First-principles data

With r2SCAN, we obtain for Sn2RhY3 [Pnma] a 4d-projected local density of states at the Fermi level per eV per yttrium atom of 0.46, a 4d-projected local density of states at the Fermi level per eV per rhodium atom of 0.28, a 5s-projected local density of states at the Fermi level per eV per tin atom of 0.010 and a 5p-projected local density of states at the Fermi level per eV per tin atom of 0.23.
Calculations on Al4TiAg3 [P4/mmm] (in the Ag3CoAl4 lattice) with r2SCAN yield a D(E) averaged from about 0.2 eV below to about 0.2 eV above EF of 0.257 states/eV per atom.
Calculations on In2La5Te2 [Cmce] with r2SCAN+rVV10 yield a resistivity × MFP, worst axis of 54.5 ×10⁻¹⁶ Ω m² and a charge-current spin polarization Pj of 46 %.
With r2SCAN, we obtain for Y3SeS2 [Immm] a L* (CIELAB colour) of 87, a color coordinate a* of -4, a CIELAB b* of 38 and a chroma C* of 38.
Calculations on C10H7Cu3I2N2S [C2/m] with r2SCAN+rVV10 yield an electric field gradient Vzz at N of -5.48 ×10²¹ V/m², an asymmetry parameter η of the N EFG tensor of 0.24, a N NQCC (absolute value) of 2.71 MHz, a maximum nitrogen nuclear quadrupole resonance (NQR) frequency of 2.19 MHz, an electric field gradient Vzz at S of 16.7 ×10²¹ V/m² and an asymmetry parameter η of the S EFG tensor of 0.02.
With r2SCAN with HSE06 band edges, we obtain for N at the S position in tetragonal silicon(IV) sulfide [I-42d] (at the allowed chemical potentials that minimize its formation energy) a ΔHf (EF = E_VBM + Eg/2) of 1.53 eV.
With r2SCAN, we obtain for SnIn4AgS8 [R3m] a hyperbolic bandwidth of 0.00 eV and an interband ε2 averaged over 800–2500 nm of 1.3.
Calculations on a neutral Ga-on-As antisite (site 2 of 2) in Ga3Al3P4As2 [Cm] (36-atom cell) with TM (remark: doubtful: the moment doesn't fit the electron count, so bands are partly filled on this k-mesh) yield a total spin magnetic moment of the cell of 0.882 μB and a maximum site-projected spin moment of 0.161 μB.
With r2SCAN, we obtain for TaPd2Pt [P4/mmm] a formation energy per atom of -0.42 eV atom⁻¹.
With r2SCAN, we obtain for Na2Mn2Se3 [C2/c] a n(Mn 3d) per atom summed over filled states of 5.4, a centre of gravity of the occupied Mn 3d states with respect to the top of the valence band of -2.48 eV, a n(Se 4p) per atom summed over filled states of 5.1 and a centre of gravity of the occupied Se 4p states with respect to the top of the valence band of -2.20 eV.
With r2SCAN, we obtain for ordered Ba1.5Ca0.5PbO3 [P-3m1] an E(VB) − E(VB−1) of 0.17 eV.
With r2SCAN+rVV10, we obtain for Al33.3Mg5.8Sr2.5O58.3 glass (remark: a learned potential made the glass) a harmonic cV at 500 K of 0.958 J/(g K) and a harmonic cV at 600 K of 1.01 J/(g K).
With r2SCAN, we obtain for Sr4Ba3O7 [Immm] a compression modulus of 82 GPa.
Calculations on Zr9O2N4 [P-3c1] with r2SCAN yield an electric field gradient Vzz at O of -1.28 ×10²¹ V/m², an asymmetry parameter η of the O EFG tensor of 0.00, an O NQCC (absolute value) of 0.793 MHz and a maximum oxygen nuclear quadrupole resonance (NQR) frequency of 0.238 MHz.
Calculations on La3Y2ScO9 [P3m1] with PBEsol yield a formation energy per atom of -3.50 eV atom⁻¹.
Calculations on a (100)-oriented surface of Si2C6H18S [C2/c] with r2SCAN yield a surface energy γ of 0.02 J/m².
Calculations on IrCuCa2O6 [P-1] with r2SCAN yield a ratio of bulk modulus to shear modulus of 2.63, a speed of longitudinal sound waves of 5.44 km s⁻¹, a transverse elastic wave velocity vt of 2.73 km s⁻¹, an average sound velocity of 3.06 km s⁻¹, a Debye temperature TD of 403 K and a minimum lattice thermal conductivity of 1.2 W/(m K).
With r2SCAN, we obtain for Gd3CoGe2 [Pnma] a nearest-neighbour bond length d(Co–Ge) of 2.48 angstrom and a nearest-neighbour bond length d(Gd–Co) of 2.85 angstrom.
With r2SCAN, we obtain for the O(1s) photoemission peak of ordered Ga1.5Al0.5O3 [P-1] (reference: IrO2, in space group 136) a BE relative to the VBM of 528.82 eV, a binding energy shift ΔEB of -1.18 eV, an initial-state component of the XPS chemical shift of -3.29 eV and a final-state contribution to the core-level shift of 2.11 eV.
Calculations on a perovskite GdScO3(110)/orthorhombic BiVO4(010) junction with r2SCAN+rVV10 with HSE06 band edges (remark: 4f levels left out) yield a band offset VBM(GdScO3) − VBM(BiVO4) of 0.34 eV and a band offset CBM(GdScO3) − CBM(BiVO4) of 3.08 eV.
Calculations on a native O interstitial in BaGeTeO6 [P312] with r2SCAN with HSE06 band edges yield a double donor level (2+/+) below Ec of 4.15 eV, a donor level (+/0) above Ev of 1.80 eV, a donor level (+/0) below Ec of 3.23 eV, an acceptor level (0/−) above Ev of 3.68 eV and an acceptor level (0/−) below Ec of 1.35 eV.
Calculations on InCuRhHf [F-43m] with r2SCAN yield a n(In 5s) per atom summed over filled states of 1.1, a band center ε_5s − EF of occupied In states of -6.74 eV, a n(In 5p) per atom summed over filled states of 2.6 and a band center ε_5p − EF of occupied In states of -3.29 eV.
Calculations on GaMnCuSe3 [Cc] with r2SCAN yield a mean atomic volume of 22.8 Å^3/atom.
With r2SCAN, we obtain for ordered Sc2Te0.5S2.5 [C2/m] a phonon MFP at 50% of cumulative κL at 300 K from the Boltzmann transport equation with r2SCAN of 28.2 nm and a τ_4ph⁻¹/τ_tot⁻¹ for heat-carrying modes (r2SCAN-BTE, T = 300 K) of 7.0 %.
Calculations on Al6MoNb [P4/mmm] ([001] axis strained uniaxially by -1.5%) with PBEsol yield a D(E) averaged from about 0.2 eV below to about 0.2 eV above EF of 0.509 states/eV per atom, a strain-induced change in total energy of 2.678 meV atom⁻¹ and a longitudinal stress in uniaxial tension (+) or compression (−) of -3.656 GPa.
With r2SCAN, we obtain for InPd4Ni [Cmmm] (at 3 gigapascals) a longest Pd bond length in the first coordination shell of 2.815 angstrom and a relative volume change of -1.721 %.
Calculations on Fe5PtPdNi [Imma] with r2SCAN yield a D(E) averaged from about 0.4 eV below to about 0.4 eV above EF of 0.692 states/eV per atom, a spin polarisation near the Fermi level of -61.98 % and a maximum site-projected spin moment of 2.983 μB.
Calculations on NiFe4 [Fmmm] with r2SCAN yield a Fermi-level density of states of 0.77 per eV per atom.
With r2SCAN+rVV10, we obtain for Eu2Ge2Se5 [P21/c] a nearest-neighbour bond length d(Ge–Se) of 2.33 angstrom and a nearest-neighbour bond length d(Eu–Se) of 3.01 angstrom.
Calculations on Ni9PdCo3Fe3 [Pm] with r2SCAN yield a unit-cell parameter a of 7.035 angstrom, a lattice parameter b of 3.537 angstrom and a c of 7.150 angstrom.
With r2SCAN, we obtain for FrF5 [C2/c] a Bader volume averaged over Fr sites of 38.6 Å³ and a Bader volume averaged over F sites of 14.4 Å³.
With r2SCAN+rVV10, we obtain for hexagonal WC(10-10)/orthorhombic YF3(010) (remark: this method failed a lab check: work of separation) a work per unit area to separate the interface into two free surfaces of 0.33 J/m².